Computed values

Task: estimate the a fit to the RPA's screening (on r²SCAN's bands) result for Ba2Sr2AsPH2 [P21].
Answer: inverse range of the screening 1.17 Å⁻¹

Q: What does a fit to the RPA's screening (on r²SCAN's bands) give for ordered Ga₀.₅Al₀.₅Sb [P4̄m2]?
A: The inverse range of the screening is 1.14 Å⁻¹.

Q: What does a fit to the RPA's screening (on r²SCAN's bands) give for CuAl₃As₂Se₂ [P4̄m2]?
A: The inverse range of the screening is 1.20 Å⁻¹.

Q: What does a fit to the RPA's screening (on r²SCAN's bands) give for Mg₂VN₃ [Cmc2₁]?
A: The inverse range of the screening is 1.34 Å⁻¹.

Task: estimate the a fit to the RPA's screening (on r²SCAN's bands) result for ordered BSe₀.₉₃₇₅S₀.₀₆₂₅ [Cm].
Answer: inverse range of the screening 1.29 Å⁻¹

Q: What does a fit to the RPA's screening (on r²SCAN's bands) give for CdGa₄Sb₄S [R3m]?
A: The inverse range of the screening is 1.15 Å⁻¹.

Task: estimate the a fit to the RPA's screening (on r²SCAN's bands) result for Cu2MgSiTeSe3 [Cm].
Answer: inverse range of the screening 1.20 Å⁻¹

Q: What does a fit to the RPA's screening (on r²SCAN's bands) give for Mg3ZnS4 [P-43m]?
A: The inverse range of the screening is 1.21 Å⁻¹.